DFT-r2SCAN predicts that Ti6Ga2C in P4/mmm has a shear modulus of 81 GPa and a Young's modulus of 204 GPa. DFT-r2SCAN gives Sr3Ni4Ga2 in C2/m a shear modulus of 23.7 GPa, a Young's modulus of 61.3 GPa, a Poisson ratio of 0.29, a density of 5.63 g/cm³, a hydrostatic bulk modulus of 47.2 GPa and a universal anisotropy index of 1.3. DFT-r2SCAN gives Co₂₈Al in I-43m, no. 217 a shear modulus of 68.9 GPa, a Young's modulus of 187 GPa, a Poisson ratio of 0.36, a density of 8.79 g/cm³, a hydrostatic bulk modulus of 216 GPa and a universal anisotropy index of 0.54. DFT-r2SCAN predicts that SmFeSi in P4/nmm has a shear modulus of 44.2 GPa, a Young's modulus of 113 GPa, a Poisson ratio of 0.28, a density of 6.82 g/cm³, a hydrostatic bulk modulus of 85.5 GPa and a universal anisotropy index of 0.65. r²SCAN+rVV10 predicts that C₉H₆N₃O₇Tb in P-1, no. 2 has a shear modulus of 14.9 GPa, a Young's modulus of 38.5 GPa, a Poisson ratio of 0.30, a density of 2.70 g/cm³, a hydrostatic bulk modulus of 24.2 GPa and a universal anisotropy index of 3.9. DFT-r2SCAN predicts that Ba2Ag3Zn4Al in P-4m2 has a shear modulus of 11.4 GPa, a Young's modulus of 31.8 GPa, a Poisson ratio of 0.39, a density of 6.38 g/cm³, a hydrostatic bulk modulus of 50.3 GPa and a universal anisotropy index of 3.7. DFT-r2SCAN predicts that RhBi₂ in P2₁/c, no. 14 has a shear modulus of 44.5 GPa, a Young's modulus of 115 GPa, a Poisson ratio of 0.29, a density of 11.6 g/cm³, a hydrostatic bulk modulus of 90.9 GPa and a universal anisotropy index of 0.97. As measured, it has a density of 11.86 g/cm³ (arsenopyrite, 298 K). r²SCAN+rVV10 gives Sr₃Sn₄Bi in I4/mcm, no. 140 a shear modulus of 15 GPa and a Young's modulus of 39 GPa. DFT-r2SCAN gives Co₃GeSi₂ in P6/mmm, no. 191 a shear modulus of 125 GPa, a Young's modulus of 311 GPa, a Poisson ratio of 0.24, a density of 6.72 g/cm³, a hydrostatic bulk modulus of 198 GPa and a universal anisotropy index of 0.09. DFT-r2SCAN gives TiV₃Ga₂C₂ in P3m1, no. 156 a shear modulus of 128 GPa, a Young's modulus of 310 GPa, a Poisson ratio of 0.21, a density of 6.21 g/cm³, a hydrostatic bulk modulus of 181 GPa and a universal anisotropy index of 0.04. DFT-r2SCAN predicts that UReB4 in Cmmm has a shear modulus of 219 GPa, a Young's modulus of 511 GPa, a Poisson ratio of 0.17, a density of 12.6 g/cm³, a hydrostatic bulk modulus of 254 GPa and a universal anisotropy index of 0.12. DFT-r2SCAN predicts that WCoPt in Imm2, no. 44 has a shear modulus of 125 GPa, a Young's modulus of 325 GPa, a Poisson ratio of 0.30, a density of 17.5 g/cm³, a hydrostatic bulk modulus of 275 GPa and a universal anisotropy index of 0.99. DFT-r2SCAN predicts that Sc₃Ir₂ in P-3m1, no. 164 has a shear modulus of 42.6 GPa, a Young's modulus of 115 GPa, a Poisson ratio of 0.35, a density of 8.85 g/cm³, a hydrostatic bulk modulus of 127 GPa and a universal anisotropy index of 0.83. DFT-r2SCAN gives V₂Te₃ in P-1, no. 2 a shear modulus of 31.6 GPa, a Young's modulus of 78.2 GPa, a Poisson ratio of 0.24, a density of 6.37 g/cm³ and a hydrostatic bulk modulus of 49.8 GPa. DFT-r2SCAN gives YSc₂MgC in P4/mmm, no. 123 a shear modulus of 60.9 GPa, a Young's modulus of 146 GPa, a Poisson ratio of 0.20, a density of 3.36 g/cm³, a hydrostatic bulk modulus of 80.7 GPa and a universal anisotropy index of 0.10. DFT-r2SCAN predicts that Ca₂Pt₆P in C2/m, no. 12 has a shear modulus of 50.5 GPa, a Young's modulus of 137 GPa, a Poisson ratio of 0.36, a density of 13.6 g/cm³, a hydrostatic bulk modulus of 159 GPa and a universal anisotropy index of 0.84. r²SCAN+rVV10 predicts that hexagonal caesium cadmium bromide has a shear modulus of 5 GPa and a Young's modulus of 15 GPa. When CsCdBr3 (P63/mmc) is measured, the shear modulus is 7.7 GPa (G66, approximate). r²SCAN+rVV10 gives CaLaY₂Se₄ in P2/m, no. 10 a shear modulus of 42.0 GPa, a Young's modulus of 106 GPa, a Poisson ratio of 0.26, a density of 5.55 g/cm³, a hydrostatic bulk modulus of 75.1 GPa and a universal anisotropy index of 1.9. DFT-r2SCAN gives Hf5Fe4Pd in P4/mmm a shear modulus of 68.1 GPa, a Young's modulus of 178 GPa, a Poisson ratio of 0.31, a density of 12.6 g/cm³, a hydrostatic bulk modulus of 153 GPa and a universal anisotropy index of 0.16. DFT-r2SCAN gives V₆Rh₅Pt in Immm, no. 71 a shear modulus of 110 GPa, a Young's modulus of 282 GPa, a Poisson ratio of 0.28, a density of 10.3 g/cm³, a hydrostatic bulk modulus of 216 GPa and a universal anisotropy index of 1.0. r²SCAN+rVV10 gives KMnAs in P4/nmm a shear modulus of 21.5 GPa, a Young's modulus of 52.8 GPa, a Poisson ratio of 0.23, a density of 3.86 g/cm³, a hydrostatic bulk modulus of 32.2 GPa and a universal anisotropy index of 1.0. DFT-r2SCAN gives Ta₂CAs in P6₃/mmc, no. 194 a shear modulus of 138 GPa, a Young's modulus of 346 GPa, a Poisson ratio of 0.25, a density of 13.1 g/cm³, a hydrostatic bulk modulus of 231 GPa and a universal anisotropy index of 0.29. r²SCAN+rVV10 gives Ba₂Sr₂Bi₂O in I4/mmm, no. 139 a shear modulus of 26.0 GPa, a Young's modulus of 64.1 GPa, a Poisson ratio of 0.23, a density of 6.22 g/cm³, a hydrostatic bulk modulus of 40.1 GPa and a universal anisotropy index of 0.38. DFT-r2SCAN predicts that LiPd₆Pt in Fm-3m, no. 225 has a shear modulus of 59 GPa and a Young's modulus of 158 GPa.